Computed values

C<sub>14</sub>H<sub>12</sub>N<sub>2</sub>O<sub>3</sub> [#2] / HSE / computed band gap: 3.7 eV
Zn<sub>2</sub>PdO<sub>4</sub> [#91] / HSE / computed band gap: 2.9 eV
Cu<sub>2</sub>CdSiS<sub>2</sub>Te<sub>2</sub> [#5], -1% uniaxial deformation along [001] / HSE / computed band gap: 1.7 eV
HgZnO<sub>2</sub> [#166] / HSE / computed band gap: 2.4 eV
BaZrGe<sub>3</sub>O<sub>9</sub> [#188] / HSE / computed band gap: 5.6 eV
Ba<sub>2</sub>PtCu [#38] / HSE / computed band gap: 0.0 eV
ThRu<sub>2</sub>P<sub>2</sub> [#62] / HSE06+D3 / computed band gap: 0.6 eV
SrGe<sub>2</sub>S<sub>3</sub> [#164] / QSGW / computed band gap: 1.5 eV